Calculated properties

DFT (PBEsol) run on Ru-Ir compound Ru3Ir (space group P3m1), under biaxial strain of -2.4% in the (0001) plane finished: strain component in the direction normal to (0001) = 1.315 %
r2SCAN meta-GGA run on magnesium cadmium zinc telluride MgCd2ZnTe4 (space group R3m), under biaxial strain of -0.75% in the (0001) plane finished: strain component in the direction normal to (0001) = 0.577 %